DFT results

[r2SCAN-L] Pd2Sn (Pnma), Au substituting for Sn, 1 in 8: D(E) averaged from about 0.4 eV below to about 0.4 eV above E_F = 0.329 states/eV per atom
[r²SCAN] Mg2Ag5Zn (Pbam): imaginary dielectric function ε_2 (interband only) at 0.5 eV = 50, imaginary dielectric function ε_2 (interband only) at 0.75 eV = 21, imaginary dielectric function ε_2 (interband only) at 1 eV = 8.6, imaginary dielectric function ε_2 (interband only) at 1.25 eV = 4.6, imaginary dielectric function ε_2 (interband only) at 1.5 eV = 3.1, imaginary dielectric function ε_2 (interband only) at 2 eV = 7.4
[r2SCAN+U] trigonal MnSnF6 (P312): principal component of the electric field gradient at the fluorine site = 12.8 ×10²¹ V/m², fluorine electric field gradient (EFG) asymmetry parameter = 0.18
[r²SCAN] orthorhombic TiZnSn (Amm2): avg. Bader charge (Ti) = 1.09 e, avg. Bader charge (Zn) = -0.36 e, avg. Bader charge (Sn) = -0.73 e
[r²SCAN] orthorhombic CaAu2Si (Cmcm): Drude plasma energy ħΩ_p = 5.17 eV, rms Fermi velocity ⟨v_F²⟩^(1/2) = 7.37 ×10⁵ m/s, product of resistivity and mean free path = 14.1 ×10⁻¹⁶ Ω m², smallest intraband plasma frequency = 4.88 eV, largest principal value of ω_p = 5.49 eV, resistivity–mean free path product along the best axis = 13.8 ×10⁻¹⁶ Ω m²
[r²SCAN] hexagonal MnAuZn (P-62m): volume-normalized absorption cross section of a small nanosphere in water (400–700 nm) = 22 μm²/μm³, volume-normalized absorption cross section of a small nanosphere in water (700–1350 nm) = 4.2 μm²/μm³
[r²SCAN] Ti2Rh6B (Fm-3m), (110) surface, ending in 2 Rh over Ti2Rh2B: electron work function = 4.32 eV
[r²SCAN] Fe3Cu5 (C2/m) (remark: the magnetic order is undecided): magnetic moment = 0.00 Bohr magnetons per atom
[PBEsol+DMFT] monoclinic C2H8MnN2O4Te2 (P2_1/c), under an applied pressure of 8 GPa: highest long-lived on-site d-electron moment in the paramagnetic (PM) phase = 4.784 μB, maximum equal-time d-shell moment = 4.807 μB
[r2SCAN+rVV10] film of cubic CdS(110) on SnSe(100) (Pnma): work of separation = 0.341 J m⁻², minimum interfacial distance = 2.86 Å, interface dipole = 0.549 eV
[r2SCAN+SOC] orthorhombic BaBi2Se4 (Cmcm) (remark: The undoped crystal's own electrons and holes change the coefficient by 10 μV/K or more up to 10¹⁹ per cm³ at 600 K and up to 10²⁰ at 900 K, and the second set's often at heavier doping and lower temperature too. Those values, of which some even have their sign reversed, hang on the gap, and on giving electrons and holes the same relaxation time. r2SCAN usually makes a gap too narrow. HSE06 gives these bands a gap of 0.38 eV): σ/τ (undoped, 300 K) = 0.0085 ×10¹⁸ per Ω m s, σ/τ (undoped, 600 K) = 0.36 ×10¹⁸ per Ω m s, σ/τ (undoped, 900 K) = 1.5 ×10¹⁸ per Ω m s
[r²SCAN] cubic Sr6ZrO8 (Fm-3m): K/G = 1.59, P-wave velocity V_P = 6.01 km/s, sound velocity v_T (shear mode) = 3.52 km/s, mean sound velocity v_m = 3.90 km/s, Θ_D = 448 K, amorphous limit of the lattice thermal conductivity = 1.1 W/m-K